Calculated properties

mBEEF gives Co3Ni (P6_3/mmc) (8 GPa) a magnetization M of 1.46 μB per atom. r2SCAN meta-GGA predicts that BaFeSn (Pmma) (remark: the magnetic order is undecided) has a magnetization M of 0.89 μB per atom. r2SCAN meta-GGA gives Al3MoZr2 (R-3m) (remark: the magnetic order is undecided) a magnetization M of 0.06 μB per atom. r2SCAN+rVV10 gives CuInMn2Se4 (I-42m) a magnetization M of 0.00 μB per atom. r2SCAN meta-GGA gives AgCu2PS4 (Pmn2_1) a magnetization M of 0.00 μB per atom. r2SCAN meta-GGA gives Cr8Si8Ta3 (Pnma) a magnetization M of 0.00 μB per atom. r2SCAN meta-GGA predicts that CrS6Ti3 (P-31c) has a magnetization M of 0.00 μB per atom. In experiments on CrS6Ti3 (phase not stated), the saturation moment per atom is 0.073 μB (saturation moment, per intercalated metal atom). GGA-PBEsol gives CaCoY (Cmcm) (FM spin arrangement) a magnetization M of 0.04 μB per atom. r2SCAN meta-GGA gives C2Mn3Zn (P6_3/mmc) a magnetization M of 1.20 μB per atom. r2SCAN meta-GGA predicts that CoPt (R-3m) has a magnetization M of 1.11 μB per atom. In experiments on CoPt (tetragonal, P4/mmm), the saturation moment per atom is 1.18 μB (low temperature). r2SCAN+U+rVV10 gives CaCl6CrRb2 (I4/mmm) a magnetization M of 0.00 μB per atom. GGA-PBEsol predicts that Br5Fr2MoO (I4mm) has a magnetization M of 0.11 μB per atom. optB86b-vdW gives the (110) surface of Hf2VPt (P4/mmm) (9.2 Å film) a magnetization M of 0.27 μB per atom. LDA (VWN) gives Fe6SnGe (P4/mmm) (on the lattice of Fe6AlGe) a magnetization M of 1.54 μB per atom. DFT-LDA predicts that full-Heusler AlCo2Fe (+2.4% (110) biaxial strain) has a magnetization M of 1.22 μB per atom. Measurements on unstrained AlCo2Fe (Fm-3m) find a saturation moment per atom of 1.38 μB (at 4.2 or 5 K). r2SCAN meta-GGA gives S2Te3Y2 (Cmcm) a magnetization M of 0.00 μB per atom.